{"compound": "alpha-As₄S₄", "method": "r²SCAN+rVV10", "unit-cell volume [Å³]": 799.7, "number of formula units Z": 4}
{"compound": "GaBiO₃", "space_group": "Cm, no. 8", "method": "MACE-MPA-0 (machine-learned potential)", "unit cell volume (Z = 2) [Å³]": 137.5, "volume per atom [Å³]": 13.75}
{"compound": "AgH₃NBr", "space_group": "P2₁/m, no. 11", "method": "PET-OMat-S (machine-learned potential)", "volume of the conventional unit cell (12 atoms) [Å³]": 189.7}
{"compound": "TiOCl", "space_group": "Pmmn, no. 59", "method": "rVV10", "cell volume (Z = 2) [Å³]": 98.31, "volume per atom [Å³]": 16.39}
{"compound": "LiNbI2Br4", "space_group": "C2", "method": "HSEsol", "unit cell volume [Å³]": 519.7, "number of atoms in the cell": 16}
{"compound": "TaTiC₂", "space_group": "Pmm2, no. 25", "method": "PBE", "cell volume (Z = 1) [Å³]": 44.98, "volume per atom [Å³]": 11.25}
{"compound": "Cs3NaCu2Cl6", "space_group": "P-3m1", "method": "r²SCAN+rVV10", "volume of the conventional unit cell [Å³]": 424.2, "number of formula units Z": 1}
{"compound": "BaO", "space_group": "F-43m, no. 216", "method": "PBEsol", "cell volume V [Å³]": 204.8, "number of formula units Z": 4}
{"compound": "RaMg2Sb2", "space_group": "P-3m1", "method": "r2SCAN", "volume of the conventional unit cell (Z = 1) [Å³]": 169.4}
{"compound": "SnCs₂ICl₅", "space_group": "I4mm, no. 107", "method": "PET-MAD-S 1.6 (machine-learned potential)", "unit cell volume (18 atoms) [Å³]": 621.4}
{"compound": "Fe₄MnSi₃", "space_group": "Im-3m, no. 229", "method": "r2SCAN", "unit cell volume [Å³]": 166.1, "number of atoms in the cell": 16, "volume per atom [Å³]": 10.38}
{"compound": "AlGaIn₃N₅", "space_group": "Cm, no. 8", "method": "PBE", "volume of the unit cell [Å³]": 278.8, "number of atoms in the cell": 20}
{"compound": "Sn4Si3Ge5", "space_group": "Cm", "method": "PET-MAD-S 1.6 (machine-learned potential)", "unit-cell volume (Z = 2) [Å³]": 623.7}
{"compound": "AgLiGe₂", "space_group": "P-6m2, no. 187", "method": "HSE12", "cell volume (4 atoms) [Å³]": 138.5}
{"compound": "Al₂Ga₂N₃P", "space_group": "Cmm2, no. 35", "method": "PET-OMAD-S (machine-learned potential)", "volume of the conventional unit cell [Å³]": 207.6, "number of atoms in the cell": 16}
{"compound": "CuRb₄KO₂Se", "space_group": "P4/mmm, no. 123", "method": "PBEsol", "unit cell volume [Å³]": 269.3, "number of formula units Z": 1, "volume per atom [Å³]": 29.92}